| compound | symmetry | method | result |
|---|---|---|---|
| TaGeAs | C2/m | r²SCAN | conventional cell volume (12 atoms) 219.7 Å³ |
| Cu2Pt | Cmcm | BEEF-vdW | conventional cell volume 163.8 Å³; number of formula units Z 4 |